DFT results

Crystal	Space group	Functional	Remark	Net moment [μB/formula unit]
KNp2Te6	Immm, no. 71	WC	doubtful: the k-mesh, or the interpolation on it, may be too coarse; another spin order may be lower	6.17
GdNi3	R-3m, no. 166	r²SCAN	-	6.54
Ba2CoUO6	Fm-3m	r2SCAN+U	-	0.00
indium(II) telluride	I4/mcm, no. 140	HSEsol	-	0.00